{"compound": "W2Ba3O9", "space_group": "R-3c, #167", "system": "vacant tungsten site (Va_W)", "method": "DFT-HSE06", "remark": "further charges may be stable", "(1+/0) CTL above the VBM [eV]": 1.66, "donor ionization energy (1+/0) [eV]": 3.35, "acceptor ionization energy (0/1-) [eV]": 2.22, "(0/1-) CTL below the CBM [eV]": 2.79, "(1-/2-) CTL above the VBM [eV]": 2.86, "(1-/2-) CTL below the CBM [eV]": 2.15}
{"compound": "ZnAg3Mg2", "space_group": "Cmmm, #65", "method": "DFT-r2SCAN", "formation energy from the elements [eV/atom]": -0.16}
{"compound": "MgPd on Si(001)", "method": "r2SCAN with HSE06 band edges", "remark": "this method failed its lab check", "n-SBH [eV]": 0.54, "p-SBH [eV]": 0.58}
{"compound": "SnCdAg2Te2Se2", "space_group": "Fmm2, #42", "method": "DFT-HSE06", "calculated bandgap energy [eV]": 0.41}
{"compound": "YPS", "space_group": "Pnma, #62", "system": "electron transport", "method": "HSE06 + SOC", "peak thermoelectric power factor per relaxation time at room temperature [×10¹⁰ W/(m K² s)]": 9.8, "peak thermoelectric power factor per relaxation time at 600 K [×10¹⁰ W/(m K² s)]": 22, "peak thermoelectric power factor per relaxation time at 900 K [×10¹⁰ W/(m K² s)]": 36}
{"compound": "P2_1/m MoTe2(001) on a Fm-3m NaCl(110) substrate", "method": "r2SCAN+rVV10", "shortest interatomic distance across the interface [Å]": 3.39, "interface dipole Δ [eV]": -0.129}
{"compound": "Y4SbAs2Te", "space_group": "P2/m, #10", "method": "r2SCAN+rVV10", "free-carrier plasma energy without interband screening [eV]": 3.59, "lowest unscreened intraband plasma energy over electric-field directions [eV]": 3.40, "ħω of the lowest plasmon [eV]": 0.99, "spectral width of the transmission window above the plasmon [eV]": 0.08, "solar-weighted absorptance of an optically thick sample [%]": 64, "daylight transmission at 10 nm thickness [%]": 45}
{"compound": "In2PbBr4", "space_group": "C2/m, #12", "method": "DFT-HSE06", "calculated bandgap energy [eV]": 1.36}
{"compound": "Al5PAsSb3", "space_group": "R3m", "method": "r2SCAN+D4", "electron band mass [m0]": 0.16}
{"compound": "Mg3PbTeSSe2", "space_group": "Cm, #8", "method": "DFT-r2SCAN", "average distance from the Mg site to its 4 nearest neighbors [Å]": 2.621}
{"compound": "Sc2Cl3 (scandium sesquichloride)", "space_group": "C2/m, #12", "method": "vdW-DF3-opt2", "layer exfoliation energy [meV Å⁻²]": 17.8}
{"compound": "Ru2WSc", "space_group": "P4/mmm, #123", "method": "DFT-r2SCAN", "volume [A^3/atom]": 15.4}
{"compound": "P4/nmm SnO(001) on an I4/mcm Ba3SiO5(001) substrate, fit 2", "method": "r2SCAN+rVV10", "W_sep [J m⁻²]": 0.445, "shortest interatomic distance across the interface [Å]": 2.10, "interface dipole Δ [eV]": 3.69}
{"compound": "NbFe3Al2", "space_group": "C2/m", "method": "DFT-r2SCAN", "largest sphere-integrated spin magnetic moment [μB]": 2.29}
{"compound": "InAuAgMg", "space_group": "F-43m, #216", "method": "DFT-r2SCAN", "number of electrons in occupied 4d states per Ag atom": 9.8, "Ag 4d-band center vs. E_F (occupied states) [eV]": -5.67, "number of electrons in occupied 5d states per Au atom": 9.7, "Au 5d-band center vs. E_F (occupied states) [eV]": -5.29, "number of electrons in occupied 5s states per In atom": 1.4, "In 5s-band center vs. E_F (occupied states) [eV]": -6.37}
{"compound": "tetragonal stannous oxide", "system": "diffusion of interstitial fluorine, -1 charge state", "method": "RPA+ on HSE06's orbitals", "remark": "this method missed its lab check", "(0 0 1) in-plane migration barrier [eV]": 0.16}